vdW-DF predicts that trigonal TiPd2O6 (space group P-31m) has an elastic constant C33 of 207.7 GPa, an elastic constant C44 of 130.0 GPa, a Poisson's ratio (Hill average) of 0.276, a longitudinal speed of sound in a polycrystal of 7.202 km/s, a transverse speed of sound in a polycrystal of 4.007 km/s and an elastic Debye temperature of 597.2 K.

GGA-PBEsol predicts that HfZrNi4Al2 (space group P-6m2) has an elastic constant C33 of 261.3 GPa, an elastic constant C44 of 65.34 GPa, a Poisson's ratio (Hill average) of 0.313, a longitudinal speed of sound in a polycrystal of 5.640 km/s, a transverse speed of sound in a polycrystal of 2.942 km/s and an elastic Debye temperature of 405.2 K.

rev-vdW-DF2 predicts that trigonal GeSb4S7 (space group P-3m1) has an elastic constant C33 of 43.08 GPa, an elastic constant C44 of 24.38 GPa and a Poisson's ratio (Hill average) of 0.228.

BEEF-vdW predicts that Cu12Sb4S13 (space group I-43m) has an elastic constant C33 of 66.0 GPa, an elastic constant C44 of 12.8 GPa and an elastic constant C66 of 12.8 GPa.